First-principles data

monoclinic AgAsO3 (C2/c), [100], [010] shear strain component = +3.6% | DFT (PBE) | lowest optical phonon frequency at Γ (imaginary shown as negative) 33.60 cm-1
tetragonal BeLiGe (P4/nmm), element: Ge | r2SCAN, harmonic | lowest zone-center optical phonon frequency from r2SCAN (imaginary modes shown as negative) 131 cm-1 | highest optical phonon frequency at the Gamma point calculated with r2SCAN without LO/TO splitting 434 cm-1 | DFT (r2SCAN) frequency of the lowest-lying period-doubling lattice mode (imaginary taken as negative) 65 cm-1 | r2SCAN most negative phonon frequency (0 if no imaginary modes) 0 cm-1 | maximum phonon energy ħω_max (r²SCAN) 458 cm-1 | average phonon frequency (r2SCAN) 270 cm-1
ScInAlN3 (P3m1) | DFT (PBEsol) | average electron effective mass 0.53 m_e
Co2SiO4 (Fd-3m) | r2SCAN+U+rVV10 (remark: the magnetic order is undecided) | largest atomic magnetic moment 2.62 Bohr magnetons | spontaneous magnetization 1.04 T | energy by which FM order is favored over the best competing order 0.0 meV per magnetic atom; vs measured: Co2SiO4 (Pnma): ordered moment = 3.87 μB (single crystal, for Co, Co1 site (4a), neutron diffraction)